rhombohedral Mg$_{4}$Pt$_{2}$PdAg in R$\bar{3}$m by HSE06 => unit cell volume (hexagonal axes, 24 atoms) 389.5 Å³